Ba2Zn2Sb2O (P63/mmc); HSE06 + SOC; intrinsic σ/τ at 600 K: 0.0013 ×10¹⁸ per Ω m s; intrinsic σ/τ at 900 K: 0.037 ×10¹⁸ per Ω m s